Simulation summary

With r2SCAN, we obtain for La5Pt (space group Cm, no. 8) (remark: elastically unstable) a C44 of 2.1 GPa, a C55 of 10.0 GPa, a C66 of 13.6 GPa, a C15 of -0.5 GPa, a C25 of -5.5 GPa and a C35 of -4.2 GPa.